{"formula": "HfTiNi4", "sg": "F-43m", "xc": "DFT (PBEsol)", "volume per atom [Å³/atom]": 12.7}
{"formula": "BAl₃N₂As₂", "sg": "P3m1", "xc": "HSE06 hybrid DFT", "volume per atom [Å³/atom]": 14.6}
{"formula": "LiSnAs", "sg": "R-3m", "case": "-3% biaxial strain in the (10-10) plane", "xc": "PET-OMAD-S (machine-learned potential)", "volume per atom [Å³/atom]": 21.0}
{"formula": "Lu₂S", "sg": "P4/nmm", "xc": "LAK", "volume per atom [Å³/atom]": 23.6}